Calculated properties

[HSE06+D3] stannite Cu2CdSiTe4 [I-42m]: unit cell volume (Z = 2) = 428.2 Å³
[PBE] cubic MnZrF6 [Fm-3m]: unit cell volume = 573.4 Å³, number of atoms in the cell = 32
[r2SCAN] In5PSb4 [Cmmm]: unit cell volume = 551.8 Å³, number of formula units Z = 2
[PET-MAD-S 1.6 (machine-learned potential)] Al2CuSn [P4mm]: cell volume V = 68.79 Å³, number of formula units Z = 1
[r²SCAN+D3(BJ)] Ga2AsN [P-4m2]: volume of the conventional unit cell (Z = 1) = 65.76 Å³
[TM] Ga2C [P63/mmc]: volume of the unit cell (Z = 2) = 80.63 Å³, volume per atom = 13.44 Å³
[PBEsol] Li2AlBSe4 [I-4]: volume of the conventional unit cell = 324.4 Å³, number of atoms in the cell = 16
[r²SCAN+U] KAgV2O6 [C2]: volume of the conventional unit cell = 630.4 Å³, number of formula units Z = 4, volume per atom = 15.76 Å³
[PBEsol] GaSb4As5 [Cm]: conventional cell volume (20 atoms) = 634.5 Å³
[r2SCAN] Cu2CdSe4 [I4_1/a]: unit cell volume = 592.7 Å³, number of formula units Z = 4
[r²SCAN+D3(BJ)] C6H10Cl4N4Ni [P-1]: conventional cell volume (Z = 1) = 297.2 Å³, volume per atom = 11.89 Å³
[LDA] Ta2VC3 [I4/mmm]: volume of the conventional unit cell = 121.9 Å³, number of atoms in the cell = 12
[r2SCAN] LaVN3 [P1]: volume of the unit cell (10 atoms) = 144.4 Å³
[r²SCAN+D3(BJ)] ZrPt2S2Se4 [P3m1]: unit-cell volume (Z = 1) = 196.3 Å³
[PBEsol] Mg2Sc3Hf [P4/mmm]: conventional cell volume = 136.0 Å³, number of atoms in the cell = 6, volume per atom = 22.67 Å³
[HSE06] Cu2Ag7 [P-31m]: cell volume (9 atoms) = 149.2 Å³
[PET-OMat-S (machine-learned potential)] K4CdAsP [R3m]: volume of the conventional unit cell (hexagonal axes) = 801.5 Å³, number of formula units Z = 3, volume per atom = 38.17 Å³
[MS1] Al2GeSe [I-42d]: unit-cell volume = 382.4 Å³, number of atoms in the cell = 16
[PBEsol] Pb2MgGeS4 [Pmm2]: cell volume = 176.3 Å³, number of atoms in the cell = 8, volume per atom = 22.03 Å³
[LDA] Re2N [P6_3/mmc]: cell volume = 67.45 Å³, number of atoms in the cell = 6
[PBEsol] Ba3Al2O6 [I4/mmm]: unit cell volume = 319.3 Å³, number of formula units Z = 2
[r2SCAN] MgCoAlB6 [Pmma]: cell volume = 150.8 Å³, number of atoms in the cell = 18
[HSE06] Ir4Ni [Immm]: volume of the conventional unit cell = 133.6 Å³, number of atoms in the cell = 10
[PET-OMat-S (machine-learned potential)] In3P2Sb [P3m1]: unit cell volume (12 atoms) = 355.3 Å³
[SevenNet-l3i5 (machine-learned potential)] Pd [Fm-3m]: unit-cell volume = 61.85 Å³, number of atoms in the cell = 4
[PET-OMat-S (machine-learned potential)] YMnAl [P4/nmm]: unit cell volume = 122.7 Å³, number of atoms in the cell = 6
[r²SCAN+rVV10] La5Sb4S [I4/m]: unit cell volume = 658.8 Å³, number of atoms in the cell = 20
[r2SCAN] CdSnTeO6 [P312]: unit cell volume = 116.2 Å³, number of atoms in the cell = 9
[PET-OMAD-S (machine-learned potential)] In5GaNP4As [R3]: unit cell volume (hexagonal axes) = 827.2 Å³, number of formula units Z = 3, volume per atom = 22.98 Å³
[PBE+U] IrFe7O12 [C2/m]: volume of the unit cell (Z = 2) = 429.6 Å³
[PET-OMAD-S (machine-learned potential)] MgGaAlO4 [Imma]: cell volume V = 279.7 Å³, number of formula units Z = 4
[HSE06] Au2PbGa2 [P63/mmc]: unit cell volume (Z = 2) = 217.4 Å³